First-principles data

rhombohedral CrF6Np (R-3, no. 148)
functional: DFT-HSE06
computed band-gap energy: 2.52 eV

Ca5AgAl2 (I4/mcm)
functional: DFT-r2SCAN
shear modulus G: 11.8 GPa
Young's modulus: 31.1 GPa
Poisson's ratio σ: 0.32
volumetric mass density: 2.45 g/cm³
bulk modulus: 28.6 GPa
elastic anisotropy index Aᵁ: 2.2

tetragonal InPt2SbTi2 (I-42d, no. 122)
functional: DD-RSH-CAM
computed band-gap energy: 1.04 eV

C14H12N2O4SZn (P-1)
functional: r²SCAN+rVV10
effective mass of electrons: 4.50 m₀